DFT results

Compound; Space group; Method; Result
Mg6PdAu5; Immm; r2SCAN meta-GGA; "mean Bader basin volume (Mg) 5.6 Å³; mean Bader basin volume (Pd) 26.1 Å³; mean Bader basin volume (Au) 29.2 Å³"
Au4In3La; R-3m; r2SCAN meta-GGA; "mean Bader basin volume (La) 22.0 Å³; mean Bader basin volume (Au) 25.4 Å³; mean Bader basin volume (In) 18.7 Å³"